Q: What does rSCAN give for zinc-blende ZnS (space group F-43m)?
A: The unit cell volume (Z = 4) is 156.1 Å³.

Q: What does r2SCAN meta-GGA give for Al1 Hf2 Nb1 (space group P4/mmm, #123)?
A: The unit cell volume (Z = 1) is 77.84 Å³ and the volume per atom is 19.46 Å³.

Q: What does r2SCAN meta-GGA give for C2 Nb1 W1 (space group Pmm2, #25)?
A: The unit cell volume (Z = 1) is 43.90 Å³ and the volume per atom is 10.97 Å³.

Task: estimate the r2SCAN meta-GGA result for Ba2 La1 O6 Zr1 (space group C2/m, #12).
Answer: unit cell volume 336.4 Å³, number of atoms in the cell 20 and volume per atom 16.82 Å³

Q: What does r2SCAN meta-GGA give for Ca4 Sc1 Sn3 (space group I4/mcm, #140)?
A: The unit cell volume (Z = 4) is 934.7 Å³.

Q: What does r2SCAN+U give for Li4 Ni3 O16 Sb2 Ti3 (space group Cm, #8)?
A: The unit cell volume is 582.4 Å³, the number of formula units Z is 2 and the volume per atom is 10.40 Å³.

Q: What does HSE06 hybrid DFT give for double perovskite Ba2InNbO6?
A: The unit cell volume (40 atoms) is 568.4 Å³.

Task: estimate the PET-OMATPES (a learned potential that was trained on r2SCAN), at its own relaxed structure and not DFT's result for YB4 (space group P4/mbm).
Answer: unit cell volume 203.2 Å³ and number of formula units Z 4

Task: estimate the r2SCAN meta-GGA result for BaSi2O5 (space group C2/c).
Answer: unit cell volume (Z = 12) 1465 Å³

Q: What does rMS-RPBEl give for Be1 Hg3 Te4 (space group I-42m, #121)?
A: The unit cell volume (Z = 2) is 509.5 Å³.

Task: estimate the MACE-MPA-0 (machine-learned potential) result for Fe1 Ta1 Ti2 (space group I4/mmm, #139).
Answer: unit cell volume (16 atoms) 248.9 Å³

Task: estimate the r2SCAN meta-GGA result for Cl3 Li2 Na1 (space group I4/mmm, #139).
Answer: unit cell volume 224.9 Å³ and number of atoms in the cell 12

Task: estimate the DFT-LDA result for C6 Nb5 Ti1 (space group C2/m, #12).
Answer: unit cell volume 255.8 Å³ and number of atoms in the cell 24

Task: estimate the r2SCAN+rVV10 result for ordered GaSb0.75As0.25 (space group P-43m, #215).
Answer: unit cell volume (8 atoms) 215.2 Å³ and volume per atom 26.90 Å³

Task: estimate the r2SCAN+rVV10 result for Cd1 K4 S4 Zn1 (space group I222, #23).
Answer: unit cell volume (20 atoms) 540.8 Å³

Q: What does GGA-PBEsol give for ScNiSi (space group Imma)?
A: The unit cell volume (Z = 4) is 165.3 Å³.

Q: What does GGA-PBEsol give for Mg1 O1 (space group P63/m, #176)?
A: The unit cell volume (Z = 6) is 172.0 Å³.

Q: What does DFT-LDA give for hcp Au?
A: The unit cell volume is 33.36 Å³, the number of atoms in the cell is 2 and the volume per atom is 16.68 Å³.

Q: What does GGA-PBEsol give for CuCoZnGa (space group F-43m)?
A: The unit cell volume is 191.3 Å³ and the number of formula units Z is 4.

Q: What does r2SCAN meta-GGA give for Al2 In1 N3 (space group Cc, #9)?
A: The unit cell volume (24 atoms) is 285.8 Å³ and the volume per atom is 11.91 Å³.

Task: estimate the GGA-PBE result for Al1 Ga1 In2 N4 (space group Fmm2, #42).
Answer: unit cell volume 860.6 Å³ and number of formula units Z 8

Q: What does r2SCAN meta-GGA give for Au1 B1 Ba1 O3 (space group C2/c, #15)?
A: The unit cell volume (Z = 4) is 396.2 Å³ and the volume per atom is 16.51 Å³.

Task: estimate the SevenNet-0 (machine-learned potential) result for TlMnVCl6 (space group P312).
Answer: unit cell volume 254.0 Å³, number of atoms in the cell 9 and volume per atom 28.22 Å³

Task: estimate the optPBE-vdW result for Ba1 Ir1 O6 Rh1 (space group P312, #149).
Answer: unit cell volume (9 atoms) 137.4 Å³ and volume per atom 15.27 Å³